formula & symmetry & functional & mean net atomic charge of Hf from Bader analysis [e] & mean net atomic charge of Cr from Bader analysis [e] & mean net atomic charge of Si from Bader analysis [e] \\
\hline
Hf2Cr3Si & R-3m & r2SCAN & 1.20 & -0.35 & -1.35 \\